- ordered Cd0.5Zn0.5S in P3m1: r²SCAN max. longitudinal piezo coefficient e 0.34 C m⁻², maximum longitudinal piezoelectric strain constant 7.5 pC/N, maximum shear piezoelectric coefficient d 13.5 pC/N, magnitude of the hydrostatic piezoelectric coefficient dh 1.1 pC/N, maximum g33 over all directions 91.5 mV m/N, max. thickness-mode k² 1.5 %
- Ca4LuO(BO3)3 in Cm: r²SCAN max. longitudinal piezo coefficient e 0.78 C m⁻², maximum longitudinal piezoelectric strain constant 6.1 pC/N, maximum shear piezoelectric coefficient d 10.8 pC/N, magnitude of the hydrostatic piezoelectric coefficient dh 2.2 pC/N, maximum g33 over all directions 60.1 mV m/N, max. thickness-mode k² 3.2 %
- BaAg2SiSeS3 in P1: r²SCAN max. longitudinal piezo coefficient e 0.20 C m⁻², maximum longitudinal piezoelectric strain constant 4.7 pC/N, maximum shear piezoelectric coefficient d 13.1 pC/N, magnitude of the hydrostatic piezoelectric coefficient dh 2.3 pC/N, maximum g33 over all directions 43.4 mV m/N, max. thickness-mode k² 0.6 %
- copper zirconium sulfide Cu4ZrS4 in I-42m: r²SCAN max. longitudinal piezo coefficient e 0.09 C m⁻², maximum longitudinal piezoelectric strain constant 1.1 pC/N, maximum shear piezoelectric coefficient d 3.3 pC/N, magnitude of the hydrostatic piezoelectric coefficient dh 0.0 pC/N, maximum g33 over all directions 12.3 mV m/N, max. thickness-mode k² 0.1 %